Formula  Symmetry  Theory  Energy above hull [meV/atom]  Cohesive energy [eV/atom]  States at Fermi level [per eV per atom]  Unenhanced Sommerfeld coefficient [mJ/(mol K²)]  Density [g/cm³]
BaNi6Al12  R-3m, no. 166  r2SCAN  88  4.32  0.24  10.6  4.57